DFT results

SOGGA run on orthorhombic PdSiS (Pca21) finished: cell volume (Z = 4) = 188.9 Å³
GFN1-xTB (tight binding) run on trigonal CSi3 (P3m1) finished: cell volume = 65.13 Å³, number of formula units Z = 1, volume per atom = 16.28 Å³
DFT-PBEsol run on PtSn4-type IrSn4 finished: cell volume (Z = 4) = 455.1 Å³
PET-OMat-S (machine-learned potential) run on cubic AgRu3 (Pm-3m) finished: cell volume (Z = 1) = 58.51 Å³
DFT-HSE06 run on cubic VRe (Pm-3m) finished: cell volume (Z = 1) = 27.27 Å³
optB88-vdW run on rock-salt scandium monoselenide (Fm-3m) finished: cell volume (8 atoms) = 163.8 Å³, volume per atom = 20.47 Å³
r2SCAN+rVV10 run on monoclinic KTlPu2Cl8 (P2/m) finished: cell volume = 334.9 Å³, number of formula units Z = 1
DFT-HSE06 run on stillwellite-type lead borophosphate finished: cell volume (Z = 3) = 287.3 Å³
DFT-r2SCAN run on Cs (P63/mmc) finished: cell volume (2 atoms) = 249.1 Å³
DFT (LDA) run on orthorhombic SnSi2CGe2 (Imm2) finished: cell volume (12 atoms) = 220.2 Å³, volume per atom = 18.35 Å³
r2SCAN+U run on Li6Mn3Sn5O16 (P1) finished: cell volume (Z = 1) = 330.6 Å³
r2SCAN+rVV10 run on rhombohedral (CS2)(S12) (R-3m) finished: cell volume (hexagonal axes, Z = 3) = 1141 Å³
HSEsol run on monoclinic copper germanium sulfide (Cc) finished: cell volume (Z = 4) = 430.8 Å³
DFT-r2SCAN run on monoclinic Ga5AlSb4As2 (C2) finished: cell volume (Z = 2) = 641.9 Å³
SevenNet-l3i5 (machine-learned potential) run on Cr2AlB2 (Cmmm) finished: cell volume = 95.01 Å³, number of atoms in the cell = 10
r2SCAN+rVV10 run on monoclinic Ag2CdSiSe3S (Cm) finished: cell volume = 389.4 Å³, number of atoms in the cell = 16
DFT-PBE run on orthorhombic Ge2TeS (Pmc21) finished: cell volume (8 atoms) = 208.2 Å³, volume per atom = 26.02 Å³
PBE+D3(BJ) run on HfZrPtSe6 (P3m1) finished: cell volume = 206.7 Å³, number of formula units Z = 1
MACE-MPA-0 (machine-learned potential) run on GdNiSb (F-43m) finished: cell volume (Z = 4) = 263.8 Å³
r2SCAN+SOC run on Al4Sb3Se (Pmm2) finished: cell volume (8 atoms) = 180.7 Å³
DFT-PBEsol run on monoclinic Nb8Co4SnSb3 (Cm) finished: cell volume (Z = 2) = 548.5 Å³
DFT-r2SCAN run on Sr(N3)2 (C2/c) finished: cell volume (28 atoms) = 421.1 Å³
DFT-r2SCAN run on MgTa4Rh5 (P4/mmm) finished: cell volume (10 atoms) = 155.1 Å³
DFT-r2SCAN run on tetragonal Si29S (I-4) finished: cell volume (60 atoms) = 1208 Å³, volume per atom = 20.13 Å³